DFT results

CaLaMgTaO6 in No. 7 by derived from first-order quasi-harmonic phonons in HSE06 (with r2SCAN's k-mesh correction) -> relaxation strength for thermoelastic damping at 300 K from HSE06 12.40 parts per thousand